Task: estimate the r2SCAN with HSE06 band edges result for the V_B defect in Pb2(BO3)Br [P321] (in the growth that favours it most) (remark: further charges may be stable).
Answer: defect formation energy ΔHD,q (q = +2, EF = EV) 2.00 eV, defect formation energy ΔHD,q (q = +1, EF = EV) 2.57 eV, defect formation energy ΔHD,q (q = 0, EF = EV) 3.76 eV, defect formation energy ΔHD,q (q = -1, EF = EV) 4.95 eV, defect formation energy ΔHD,q (q = -2, EF = EV) 6.72 eV and defect formation energy ΔHD,q (q = -3, EF = EV) 8.96 eV

Q: What does r2SCAN+rVV10 give for TaN(11-20) (P-62m) on top of TiN(100) (Fm-3m)?
A: The shortest interfacial contact distance is 2.04 Å.

Q: What does TM give for a neutral Y interstitial in Y8CN3 [R-3m] (48-atom cell)?
A: The density of electronic states g(E) within roughly 0.4 eV on either side of the Fermi level is 0.699 states/eV per atom.

Q: What does r2SCAN meta-GGA give for ScPdSi2 [Cmcm]?
A: The CIE 1976 lightness is 76, the a* value is 1, the CIELAB b* (+ yellow, − blue) is 1 and the CIELAB chroma C* is 1.